First-principles data

According to r²SCAN+U shifted to the HSE06 gap, Fe₃(SO₄)₄·2H₂O (P2₁/c, monoclinic) has a calculated absorption onset relative to the band gap of 0.00 eV, an optical absorption edge at 10 μm⁻¹ (direct transitions only) of 3.22 eV, an absorption coefficient at 589 nm from direct transitions of 1.2 per μm and a photovoltaic efficiency limit of a 0.5 μm film from direct optical transitions of 8.1 %. At the r²SCAN shifted to the HSE06 gap level, GaRhS3 (Pnma) shows a calculated absorption onset relative to the band gap of 0.17 eV, an optical absorption edge at 10 μm⁻¹ (direct transitions only) of 3.02 eV, an absorption coefficient at 589 nm from direct transitions of 0.00 per μm and a photovoltaic efficiency limit of a 0.5 μm film from direct optical transitions of 6.3 %. According to r²SCAN+rVV10 shifted to the HSE06 gap, AgSbSe2 (C2/c) has a calculated absorption onset relative to the band gap of 0.44 eV, an optical absorption edge at 10 μm⁻¹ (direct transitions only) of 1.77 eV, an absorption coefficient at 589 nm from direct transitions of 29 per μm and a photovoltaic efficiency limit of a 0.5 μm film from direct optical transitions of 20.2 %. According to r²SCAN+rVV10 shifted to the HSE06 gap, Cs₃Te₂S (P6̄2m, hexagonal) has a calculated absorption onset relative to the band gap of 1.85 eV, an optical absorption edge at 10 μm⁻¹ (direct transitions only) of 3.40 eV, an absorption coefficient at 589 nm from direct transitions of 0.30 per μm and a photovoltaic efficiency limit of a 0.5 μm film from direct optical transitions of 5.3 %. At the r²SCAN+rVV10 shifted to the HSE06 gap level, TiHSeCl (R3m, rhombohedral) shows a calculated absorption onset relative to the band gap of 0.28 eV, an optical absorption edge at 10 μm⁻¹ (direct transitions only) of 2.31 eV, an absorption coefficient at 589 nm from direct transitions of 0.00 per μm and a photovoltaic efficiency limit of a 0.5 μm film from direct optical transitions of 14.5 %. According to r²SCAN shifted to the HSE06 gap, GdYS₂F₂ (P4mm, tetragonal) has a calculated absorption onset relative to the band gap of 0.43 eV, an optical absorption edge at 10 μm⁻¹ (direct transitions only) of 3.89 eV, an absorption coefficient at 589 nm from direct transitions of 0.00 per μm and a photovoltaic efficiency limit of a 0.5 μm film from direct optical transitions of 9.0 %. According to r²SCAN+rVV10 shifted to the HSE06 gap, LiGeTe₂ (P1̄, triclinic) has a calculated absorption onset relative to the band gap of 0.44 eV, an optical absorption edge at 10 μm⁻¹ (direct transitions only) of 1.94 eV, an absorption coefficient at 589 nm from direct transitions of 12 per μm and a photovoltaic efficiency limit of a 0.5 μm film from direct optical transitions of 20.7 %. According to r²SCAN shifted to the HSE06 gap, K3Pu2TiS6 (C2/m) has a calculated absorption onset relative to the band gap of 0.37 eV, an optical absorption edge at 10 μm⁻¹ (direct transitions only) of 2.27 eV, an absorption coefficient at 589 nm from direct transitions of 5.6 per μm and a photovoltaic efficiency limit of a 0.5 μm film from direct optical transitions of 17.6 %. At the r²SCAN+U shifted to the HSE06 gap level, SnMo₅O₈ (P2₁/c, monoclinic) shows a calculated absorption onset relative to the band gap of 0.03 eV, an optical absorption edge at 10 μm⁻¹ (direct transitions only) of 0.90 eV, an absorption coefficient at 589 nm from direct transitions of 15 per μm and a photovoltaic efficiency limit of a 0.5 μm film from direct optical transitions of 15.4 %. At the r²SCAN+U shifted to the HSE06 gap level, Fe₂OF₃ (Amm2, orthorhombic) shows a calculated absorption onset relative to the band gap of 1.88 eV, an optical absorption edge at 10 μm⁻¹ (direct transitions only) of 3.33 eV, an absorption coefficient at 589 nm from direct transitions of 0.00 per μm and a photovoltaic efficiency limit of a 0.5 μm film from direct optical transitions of 0.9 %. At the r²SCAN+rVV10 shifted to the HSE06 gap level, Mn₂TiS₆ (P3̄m1, trigonal) shows a calculated absorption onset relative to the band gap of 0.52 eV, an optical absorption edge at 10 μm⁻¹ (direct transitions only) of 1.34 eV, an absorption coefficient at 589 nm from direct transitions of 47 per μm and a photovoltaic efficiency limit of a 0.5 μm film from direct optical transitions of 9.0 %. At the r²SCAN shifted to the HSE06 gap level, Na₃Sc₂SbSe₆ (C2/m, monoclinic) shows a calculated absorption onset relative to the band gap of 0.34 eV, an optical absorption edge at 10 μm⁻¹ (direct transitions only) of 2.79 eV, an absorption coefficient at 589 nm from direct transitions of 0.00 per μm and a photovoltaic efficiency limit of a 0.5 μm film from direct optical transitions of 7.0 %. At the r²SCAN+rVV10 shifted to the HSE06 gap level, Mg₂SiTe₄ (I4̄2m, tetragonal) shows a calculated absorption onset relative to the band gap of 0.55 eV, an optical absorption edge at 10 μm⁻¹ (direct transitions only) of 2.94 eV, an absorption coefficient at 589 nm from direct transitions of 0.00 per μm and a photovoltaic efficiency limit of a 0.5 μm film from direct optical transitions of 5.5 %. According to r²SCAN+rVV10 shifted to the HSE06 gap, SrSn₄Se₆ (P1, triclinic) has a calculated absorption onset relative to the band gap of 0.29 eV, an optical absorption edge at 10 μm⁻¹ (direct transitions only) of 2.04 eV, an absorption coefficient at 589 nm from direct transitions of 13 per μm and a photovoltaic efficiency limit of a 0.5 μm film from direct optical transitions of 23.1 %. At the r²SCAN shifted to the HSE06 gap level, Ca3EuN2I2 (P3m1) shows a calculated absorption onset relative to the band gap of 0.08 eV, an optical absorption edge at 10 μm⁻¹ (direct transitions only) of 1.77 eV, an absorption coefficient at 589 nm from direct transitions of 10 per μm and a photovoltaic efficiency limit of a 0.5 μm film from direct optical transitions of 26.7 %. According to r²SCAN+rVV10 shifted to the HSE06 gap, C₄H₆N₁₀ (P2₁/c, monoclinic) has a calculated absorption onset relative to the band gap of 0.00 eV, an optical absorption edge at 10 μm⁻¹ (direct transitions only) of 2.36 eV, an absorption coefficient at 589 nm from direct transitions of 0.00 per μm and a photovoltaic efficiency limit of a 0.5 μm film from direct optical transitions of 16.2 %. At the r²SCAN+U shifted to the HSE06 gap level, tetragonal FeCr₂O₄ shows a calculated absorption onset relative to the band gap of 0.01 eV, an optical absorption edge at 10 μm⁻¹ (direct transitions only) of 3.27 eV, an absorption coefficient at 589 nm from direct transitions of 0.00 per μm and a photovoltaic efficiency limit of a 0.5 μm film from direct optical transitions of 8.0 %. At the r²SCAN+rVV10 shifted to the HSE06 gap level, InGaSe₃ (P2₁/m, monoclinic) shows a calculated absorption onset relative to the band gap of 0.42 eV, an optical absorption edge at 10 μm⁻¹ (direct transitions only) of 2.73 eV, an absorption coefficient at 589 nm from direct transitions of 0.48 per μm and a photovoltaic efficiency limit of a 0.5 μm film from direct optical transitions of 15.3 %. According to r²SCAN+U shifted to the HSE06 gap, NiMnV₂O₇ (C2, monoclinic) has a calculated absorption onset relative to the band gap of 0.04 eV, an optical absorption edge at 10 μm⁻¹ (direct transitions only) of 2.55 eV, an absorption coefficient at 589 nm from direct transitions of 0.00 per μm and a photovoltaic efficiency limit of a 0.5 μm film from direct optical transitions of 12.4 %. At the r²SCAN shifted to the HSE06 gap level, Na₃MnCr₂S₆ (C2/m, monoclinic) shows a calculated absorption onset relative to the band gap of 0.12 eV, an optical absorption edge at 10 μm⁻¹ (direct transitions only) of 2.26 eV, an absorption coefficient at 589 nm from direct transitions of 8.1 per μm and a photovoltaic efficiency limit of a 0.5 μm film from direct optical transitions of 20.6 %. At the r²SCAN+rVV10 shifted to the HSE06 gap level, Rb₃NaTe₂ (Ibam, orthorhombic) shows a calculated absorption onset relative to the band gap of 0.10 eV, an optical absorption edge at 10 μm⁻¹ (direct transitions only) of 3.63 eV, an absorption coefficient at 589 nm from direct transitions of 0.00 per μm and a photovoltaic efficiency limit of a 0.5 μm film from direct optical transitions of 7.4 %. At the r²SCAN+rVV10 shifted to the HSE06 gap level, Ba₃Sr₃As₂P₄ (P6̄2m, hexagonal) shows a calculated absorption onset relative to the band gap of 0.66 eV, an optical absorption edge at 10 μm⁻¹ (direct transitions only) of 2.08 eV, an absorption coefficient at 589 nm from direct transitions of 11 per μm and a photovoltaic efficiency limit of a 0.5 μm film from direct optical transitions of 17.6 %. At the r²SCAN+rVV10 shifted to the HSE06 gap level, CsCmS₄ (P4/nbm, tetragonal) shows a calculated absorption onset relative to the band gap of 0.71 eV, an optical absorption edge at 10 μm⁻¹ (direct transitions only) of 3.26 eV, an absorption coefficient at 589 nm from direct transitions of 0.00 per μm and a photovoltaic efficiency limit of a 0.5 μm film from direct optical transitions of 5.1 %. At the r²SCAN+U+rVV10 shifted to the HSE06 gap level, RbKCo2Cl8 (P-1) shows a calculated absorption onset relative to the band gap of 0.02 eV, an optical absorption edge at 10 μm⁻¹ (direct transitions only) of 2.90 eV, an absorption coefficient at 589 nm from direct transitions of 0.00 per μm and a photovoltaic efficiency limit of a 0.5 μm film from direct optical transitions of 10.9 %. According to r²SCAN+U shifted to the HSE06 gap, KMnSn₃O₈ (Cm, monoclinic) has a calculated absorption onset relative to the band gap of 0.03 eV, an optical absorption edge at 10 μm⁻¹ (direct transitions only) of 4.36 eV, an absorption coefficient at 589 nm from direct transitions of 0.84 per μm and a photovoltaic efficiency limit of a 0.5 μm film from direct optical transitions of 20.7 %. According to r²SCAN shifted to the HSE06 gap, Na₂AuAs (Cmcm, orthorhombic) has a calculated absorption onset relative to the band gap of 0.24 eV, an optical absorption edge at 10 μm⁻¹ (direct transitions only) of 1.25 eV and a photovoltaic efficiency limit of a 0.5 μm film from direct optical transitions of 22.9 %. At the r²SCAN+rVV10 shifted to the HSE06 gap level, Ga5I4Br (I4) shows a calculated absorption onset relative to the band gap of 0.08 eV, an optical absorption edge at 10 μm⁻¹ (direct transitions only) of 2.70 eV, an absorption coefficient at 589 nm from direct transitions of 2.1 per μm and a photovoltaic efficiency limit of a 0.5 μm film from direct optical transitions of 23.3 %. According to r²SCAN shifted to the HSE06 gap, Cs₂YbP₂O₇ (Cm, monoclinic) has a calculated absorption onset relative to the band gap of 0.15 eV, an optical absorption edge at 10 μm⁻¹ (direct transitions only) of 4.29 eV, an absorption coefficient at 589 nm from direct transitions of 0.00 per μm and a photovoltaic efficiency limit of a 0.5 μm film from direct optical transitions of 10.0 %. At the r²SCAN+rVV10 shifted to the HSE06 gap level, HgCdSe2 (Cm) shows a calculated absorption onset relative to the band gap of 0.04 eV, an optical absorption edge at 10 μm⁻¹ (direct transitions only) of 2.23 eV, an absorption coefficient at 589 nm from direct transitions of 9.3 per μm and a photovoltaic efficiency limit of a 0.5 μm film from direct optical transitions of 21.3 %. At the r²SCAN+rVV10 shifted to the HSE06 gap level, CsPa₂Br₈ (P1̄, triclinic) shows a calculated absorption onset relative to the band gap of 0.01 eV, an optical absorption edge at 10 μm⁻¹ (direct transitions only) of 4.49 eV, an absorption coefficient at 589 nm from direct transitions of 0.26 per μm and a photovoltaic efficiency limit of a 0.5 μm film from direct optical transitions of 19.7 %. According to r²SCAN+rVV10 shifted to the HSE06 gap, AuP₁₀ (P1̄, triclinic) has a calculated absorption onset relative to the band gap of 0.16 eV, an optical absorption edge at 10 μm⁻¹ (direct transitions only) of 2.35 eV, an absorption coefficient at 589 nm from direct transitions of 4.3 per μm and a photovoltaic efficiency limit of a 0.5 μm film from direct optical transitions of 25.4 %. According to r²SCAN shifted to the HSE06 gap, Ca₂HfTiN₄ (P2/m, monoclinic) has a calculated absorption onset relative to the band gap of 0.82 eV, an optical absorption edge at 10 μm⁻¹ (direct transitions only) of 2.14 eV, an absorption coefficient at 589 nm from direct transitions of 8.4 per μm and a photovoltaic efficiency limit of a 0.5 μm film from direct optical transitions of 13.8 %.